| crystal | space group | system | method | remark | result |
|---|---|---|---|---|---|
| MoPd2 | Immm, No. 71 | - | r2SCAN meta-GGA | metallic, and in good metals electrons carry most of the heat | Pugh's ductility index (B/G) 2.30; longitudinal wave velocity 5.74 km/s; transverse speed of sound 3.01 km/s; average speed of sound 3.37 km/s; ΘD 409 K; amorphous limit of the lattice thermal conductivity 1.1 W/(m K) |
| RbAg3GeS4 | P21/m | - | r2SCAN+rVV10 | - | E_form -0.48 eV atom⁻¹ |
| L12 Ag3In | - | - | anisotropic Eliashberg theory in r2SCAN | - | r2SCAN superconducting critical temperature from the anisotropic Eliashberg equations 0.0 K |
| AlGaNP | P1, No. 1 | +2.25% strain along [100], no Poisson relaxation | mBJ | doubtful: so small a gap may close between the k-points | calculated bandgap energy 0.04 eV |